Computed values

Within DFT-HSE06, the Se 3d5/2 core level of Sr6Se5S (C2/m) is found to have a binding energy from the valence band top of 51.61 eV.
Within DFT-HSE06, the Sr 3d5/2 XPS peak of K2NiF4-type strontium orthotitanate is found to have a binding energy from the valence band top of 129.42 eV.
The Cu 2p XPS peak of monoclinic Cu₄FeGe₂S₇ (C2, no. 5) (reference: copper, in space group 225) was studied in DFT-r2SCAN, where its binding energy from the valence band top equals 932.29 eV, its binding energy shift equals -0.41 eV, its initial state part of the shift equals -1.15 eV and its screening part of the shift equals 0.74 eV.
Within DFT-r2SCAN, the Se 3d XPS peak of triclinic Sb₈Se₃S₉ (P1̄, no. 2) (reference: 2H-NbSe2, in space group 194) is found to have a binding energy from the valence band top of 53.17 eV, a binding energy shift of 0.07 eV, an initial state part of the shift of -0.08 eV and a screening part of the shift of 0.15 eV.
The O 1s XPS peak of trigonal LaNiIrO₆ (P312, no. 149) (reference: IrO2, in space group 136) was studied in DFT-r2SCAN, where its binding energy from the valence band top equals 528.36 eV, its binding energy shift equals -1.64 eV, its initial state part of the shift equals -1.82 eV and its screening part of the shift equals 0.18 eV.